Simulation summary

We ran PBEsol on MgHg3O4 (Pmmm) and found that its unit cell volume is 106.4 Å³, its number of formula units Z is 1 and its volume per atom is 13.30 Å³.

We ran r²SCAN on PdBi2 (P-3m1) and found that its unit cell volume is 82.65 Å³ and its number of atoms in the cell is 3.

When CoAlAm3S7 (P6_3) is calculated with r²SCAN, the unit cell volume is 513.6 Å³ and the number of atoms in the cell is 24.

When MgAgAs-type TiPtGe is calculated with HSE06, the unit cell volume (Z = 4) is 208.4 Å³ and the volume per atom is 17.37 Å³.

We ran r²SCAN on Li3AlGa2S3Se3 (Cm) and found that its unit cell volume (24 atoms) is 425.0 Å³ and its volume per atom is 17.71 Å³.

We ran r²SCAN on SrCaZn2As3 (C2/m) and found that its unit cell volume (28 atoms) is 637.6 Å³.

When Be3SeTe2 (Cc) is calculated with r²SCAN, the unit cell volume is 498.8 Å³, the number of formula units Z is 4 and the volume per atom is 20.78 Å³.

We ran PBEsol on Au4C3 (R-3m) and found that its unit cell volume (hexagonal axes, Z = 3) is 296.3 Å³.